Calculated properties

compound	symmetry	method	result
AuPt4Fe	P4/mmm, No. 123	r2SCAN meta-GGA	Im ε_inter at ħω = 3 eV 12; Im ε_inter at ħω = 5 eV 5.7
ZnTi2C MAX phase	-	r2SCAN meta-GGA	Im ε_inter at ħω = 3 eV 13; Im ε_inter at ħω = 5 eV 9.8
Sc2Rh2Ga3	C2/m	r2SCAN meta-GGA	Im ε_inter at ħω = 0.5 eV 63; Im ε_inter at ħω = 0.75 eV 43; Im ε_inter at ħω = 1 eV 35; Im ε_inter at ħω = 1.25 eV 27; Im ε_inter at ħω = 1.5 eV 20; Im ε_inter at ħω = 2 eV 14
AuCu2La8	C2/m, No. 12	r2SCAN meta-GGA	Im ε_inter at ħω = 3 eV 7.7; Im ε_inter at ħω = 5 eV 4.8